Calculated properties

## C11H10N4O3S2 (space group P-1)
r²SCAN+rVV10 results
energy above the convex hull: 300 meV/atom
atomisation energy per atom: 4.86 eV per atom
mass density: 1.67 g cm⁻³